Cu3Au3Ta2Se8 (space group R3m) | hybrid DFT (HSE06) | total spin moment 0.00 μB per formula unit
tetragonal AgCr₃N (space group P-4m2) | DFT (LDA) | total spin moment 0.00 μB per formula unit
orthorhombic BaO₃Ti (space group Cmc2₁) | DFT (r2SCAN) | total spin moment 0.00 μB per formula unit
tetragonal CrMo₂Pt₈W (space group I4/mmm) | DFT (r2SCAN) (remark: another spin order may be lower) | total spin moment 1.40 μB per formula unit
tetragonal CuKS₂Zn (space group I-4m2) | DFT (r2SCAN) | total spin moment 0.00 μB per formula unit
trigonal CrH₆LiRb₂ (space group P-3m1) | PBEsol+SOC (remark: another spin order may be lower) | total spin moment 3.0 μB per formula unit
orthorhombic B₂O₃ (space group Cmcm) | DFT (r2SCAN) | total spin moment 0.00 μB per formula unit
tetragonal Ba₃CoN₂O (space group P4/mmm) | DFT (LDA) (remark: other calculations of this phase find no net moment) | total spin moment 1.25 μB per formula unit
cubic CoNi (space group Fd-3m) | DFT (r2SCAN) | total spin moment 2.5 μB per formula unit
tetragonal La₂O₅SrZn (space group P4/mbm) | DFT (r2SCAN) | total spin moment 0.00 μB per formula unit
Ca2HgBr6 (space group C2/m) | rev-vdW-DF2 | total spin moment 0.00 μB per formula unit
orthorhombic Al₂Co₃Hf₃InIr₃ (space group Imm2) | r2SCAN+rVV10 (remark: another spin order may be lower) | total spin moment 3.00 μB per formula unit